Simulation summary

We ran r²SCAN on ZnPd5Zr6 in No. 2 and found that its calculated VBM–CBM gap is 0.00 eV.
We ran spin-polarised G0W0@HSE06 (with r2SCAN+U's spin-orbit coupling added) on VB2O4 in No. 15 and found that its CBM spin splitting (G0W0+SOC, HSE06 starting point) is 0.00 eV, its G0W0(HSE06) quasiparticle gap including SOC is 6.10 eV and its E(lowest empty d) − E_CBM (G₀W₀/HSE06 + SOC) is 0.00 eV.
We ran r²SCAN on Hf6GeSb2 in No. 189 and found that its interband imaginary permittivity ε″ at 3 eV is 8.3 and its interband imaginary permittivity ε″ at 5 eV is 8.5.
When AlFe2Zr2 in No. 65 is calculated with r²SCAN, the absorption cross section per unit volume of a small sphere in water from 400 to 700 nm is 13 μm²/μm³ and the absorption cross section per unit volume of a small sphere in water from 700 to 1350 nm is 4.3 μm²/μm³.
We ran r²SCAN on Ni2YSrAs2 in No. 164 and found that its heat of formation is -1.04 eV per atom.
When CrRbF6 in No. 148 is calculated with GGA-PBEsol, the lowest optical phonon frequency at Γ (imaginary shown as negative) is 29.76 cm^-1.
We ran r²SCAN on Ba2Mg(BO3)2 in R-3m and found that its minimum boron–oxygen bond distance d_min is 1.39 Å, its minimum magnesium–oxygen bond distance d_min is 2.12 Å and its minimum barium–oxygen bond distance d_min is 2.74 Å.
We ran r2SCAN+rVV10 with HSE06 band edges on chlorine replacing oxygen (ClO) in C6H4N4O3Zn in No. 14 (4e site (0.29, 0.55, 0.7)) and found that its ε(1+/0) − Ev is 1.31 eV, its Ec − ε(1+/0) is 2.91 eV, its ε(0/1−) − Ev is 1.77 eV and its Ec − ε(0/1−) is 2.45 eV.
When AlGa3InSb5 in No. 160 (+2% equibiaxial strain in (0001)) is calculated with GAM, the lowest optical phonon frequency at Γ (imaginary shown as negative) is 29.86 cm^-1.
We ran r2SCAN+rVV10 on Sr8AgN2 in C2/m and found that its principal component of the electric field gradient at the silver site is 7.41 ×10²¹ V/m², its Ag quadrupolar asymmetry parameter ηQ is 0.04, its principal component of the electric field gradient at the nitrogen site is 0.73 ×10²¹ V/m², its N quadrupolar asymmetry parameter ηQ is 0.75, its magnitude of the N quadrupole coupling constant is 0.361 MHz and its highest ν_NQR(N) is 0.338 MHz.
When L12 Rh3Sc is calculated with r²SCAN, the n(Sc 3d) per atom summed over filled states is 1.8, the EF-referenced center of mass of the occupied Sc 3d partial DOS is -2.58 eV, the n(Rh 4d) per atom summed over filled states is 8.3 and the EF-referenced center of mass of the occupied Rh 4d partial DOS is -2.54 eV.
When WB2O6 in No. 18 is calculated with r2SCAN+U+rVV10, the shear modulus G is 28 GPa and the Young's modulus E is 70 GPa.
We ran r²SCAN on palladium in No. 139 and found that its interband imaginary permittivity ε″ at 3 eV is 9.0 and its interband imaginary permittivity ε″ at 5 eV is 4.8.
We ran r²SCAN on thallic fluoride in No. 62 and found that its linear pressure coefficient of Eg is 6.6 meV/GPa, its calculated volume deformation potential of the band gap aV is -0.43 eV, its calculated slope of the minimum direct gap vs. ln(V/V0) is -1.37 eV and its bulk modulus is 65.2 GPa.
When C14H12N2O2 in No. 7 is calculated with r2SCAN+rVV10 shifted to the HSE06 gap, the direct absorption onset at α = 1 μm⁻¹ is 3.20 eV, the calculated excess of the optical onset over the energy gap is 0.26 eV, the direct absorption onset at α = 10 μm⁻¹ is 3.20 eV, the optical absorption coefficient for vertical transitions at a wavelength of 589 nm is 0.00 per μm and the ideal PCE at 0.5 μm absorber thickness (direct transitions only) is 2.5 %.
We ran r²SCAN on barium fluorozirconate in No. 166 and found that its average Bader volume per Ba atom is 23.6 Å³, its average Bader volume per Zr atom is 9.8 Å³ and its average Bader volume per F atom is 15.1 Å³.